Computed values

DFT-r2SCAN run on Pt4Rh5Ti4 in I4/m finished: E_hull = 40 meV/atom, E_coh per atom = 6.12 eV per atom, DOS at EF = 0.63 per eV per atom, unrenormalised electronic heat capacity coefficient = 19.2 mJ/(mol K²), density = 12.97 g/cm^3, DFT+SOC formation energy = -0.831 eV per atom
r2SCAN+rVV10 run on V2PdSe6 in C2/m finished: E_hull = 51 meV/atom, E_coh per atom = 4.02 eV per atom, DOS at EF = 0.25 per eV per atom, unrenormalised electronic heat capacity coefficient = 5.31 mJ/(mol K²), density = 6.21 g/cm^3